{"compound": "Tm6CoBi2", "space_group": "P-62m", "method": "r2SCAN+rVV10", "total mag. moment w/o 4f contribution [μB per formula unit]": 3.14, "non-4f contribution to the magnetisation [T]": 0.16, "spin polarization P at EF (%, excl. 4f moments)": 43}
{"compound": "NpTm2Rb2S6", "space_group": "No. 12", "method": "r2SCAN+rVV10", "total mag. moment w/o 4f contribution [μB per formula unit]": 0.00}
{"compound": "K2Sm2PaSe6", "space_group": "C2/m", "method": "r2SCAN+rVV10", "total mag. moment w/o 4f contribution [μB per formula unit]": 1, "non-4f contribution to the magnetisation [T]": 0.033}
{"compound": "Np3HoNa4N8", "space_group": "No. 12", "method": "r²SCAN", "remark": "4f levels left out", "total mag. moment w/o 4f contribution [μB per formula unit]": 2, "non-4f contribution to the magnetisation [T]": 0.10, "spin polarization P at EF (%, excl. 4f moments)": 100}
{"compound": "ErNiO3", "space_group": "P21/c", "method": "r2SCAN+U", "total mag. moment w/o 4f contribution [μB per formula unit]": 1, "non-4f contribution to the magnetisation [T]": 0.22}
{"compound": "CrSmS3", "space_group": "No. 62", "method": "r²SCAN", "total mag. moment w/o 4f contribution [μB per formula unit]": 0.00}
{"compound": "Fe17Tm2C3", "space_group": "No. 166", "method": "r²SCAN", "total mag. moment w/o 4f contribution [μB per formula unit]": 41.80, "non-4f contribution to the magnetisation [T]": 1.80, "spin polarization P at EF (%, excl. 4f moments)": 39}